DFT results

tetragonal FePtNi (space group I4mm, #107); GGA-PBE; conventional cell volume (6 atoms): 78.09 Å³; volume per atom: 13.02 Å³
orthorhombic YTh$_{2}$SiN$_{5}$ (space group Ccce, #68); r²SCAN; conventional cell volume: 975.6 Å³; number of formula units Z: 8
trigonal ordered GaAs$_{0.5}$Sb$_{0.5}$ (space group P3m1, #156); HSE; conventional cell volume: 414.7 Å³; number of atoms in the cell: 16; volume per atom: 25.92 Å³
NbPtAl2 (space group Cmmm); PET-OMat-S (machine-learned potential); conventional cell volume: 126.2 Å³; number of atoms in the cell: 8
tetragonal Mg$_{2}$Au (space group I4/mcm, #140); r²SCAN; conventional cell volume (12 atoms): 239.6 Å³
monoclinic W$_{2}$N$_{3}$Cl$_{3}$ (space group Pm, #6); rVV10; conventional cell volume: 138.2 Å³; number of atoms in the cell: 8; volume per atom: 17.27 Å³
trigonal ordered In$_{0.25}$Al$_{0.75}$P (space group P3m1, #156); PET-OMat-S (machine-learned potential); conventional cell volume (8 atoms): 177.3 Å³; volume per atom: 22.16 Å³
Cs2NaLiTeSe (space group I212121); r²SCAN; conventional cell volume (24 atoms): 843.8 Å³
tetragonal Sr$_{2}$AlNbO$_{6}$ (strontium aluminum niobate) (space group P4/mmm, #123); SevenNet-l3i5 (machine-learned potential); conventional cell volume: 125.0 Å³; number of atoms in the cell: 10
monoclinic Tl$_{2}$PbZrSe$_{4}$ (space group C2/c, #15); r2SCAN+rVV10; conventional cell volume: 902.1 Å³; number of formula units Z: 4
CoGaSn (space group F-43m); r²SCAN; conventional cell volume (12 atoms): 203.0 Å³; volume per atom: 16.92 Å³
tetragonal Sr$_{2}$Ca$_{2}$P$_{2}$O (space group I4/mmm, #139); r2SCAN+rVV10; conventional cell volume (14 atoms): 325.4 Å³; volume per atom: 23.24 Å³
triclinic Ca$_{2}$CoAlO$_{5}$ (space group P1, #1); r²SCAN; conventional cell volume (36 atoms): 418.0 Å³; volume per atom: 11.61 Å³
cubic PtAg$_{3}$ (space group Pm-3m, #221); GGA-PBE; conventional cell volume (Z = 1): 68.36 Å³
HfZr3N4 (space group Pm-3m); r²SCAN; conventional cell volume: 95.44 Å³; number of atoms in the cell: 8
B1 rubidium chloride; GGA-PBE; conventional cell volume (8 atoms): 300.2 Å³